With r²SCAN, we obtain for Cr7C5 (space group C2/m) a unit-cell volume (24 atoms) of 241.0 Å³.
With GGA-PBE, we obtain for Cu2AgNi (space group P4/mmm) a unit-cell volume (Z = 1) of 52.48 Å³.
With GGA-PBEsol, we obtain for WTa (space group P2/m) a unit-cell volume of 132.1 Å³ and a number of atoms in the cell of 8.
Calculations on ZnCuYAsP (space group P3m1) with r²SCAN yield a unit-cell volume of 92.85 Å³ and a number of formula units Z of 1.
Calculations on ZrPt2SSe5 (space group Cm) with HSE06+D3 yield a unit-cell volume (18 atoms) of 404.3 Å³ and a volume per atom of 22.46 Å³.
With GGA-PBE, we obtain for ordered Al0.5In0.125Ga0.375N (space group P-4) a unit-cell volume of 186.4 Å³ and a number of atoms in the cell of 16.
With r2SCAN+U, we obtain for Ca2Hg2FeO5 (space group C2/m) a unit-cell volume (40 atoms) of 628.0 Å³.
With mBEEF, we obtain for SrSiNb2O8 (space group C2/m) a unit-cell volume (24 atoms) of 351.4 Å³ and a volume per atom of 14.64 Å³.
Calculations on Os4Al (space group I4/m) with GGA-PBEsol yield a unit-cell volume of 139.6 Å³, a number of formula units Z of 2 and a volume per atom of 13.96 Å³.
With r²SCAN, we obtain for RhNi2Hf (space group P4/mmm) a unit-cell volume of 54.00 Å³, a number of formula units Z of 1 and a volume per atom of 13.50 Å³.
With MS-PBEl, we obtain for PtSbS (space group P213) a unit-cell volume of 239.7 Å³, a number of atoms in the cell of 12 and a volume per atom of 19.98 Å³.
With r²SCAN, we obtain for KNa9Tl3 (space group C2/m) a unit-cell volume of 877.8 Å³, a number of atoms in the cell of 26 and a volume per atom of 33.76 Å³.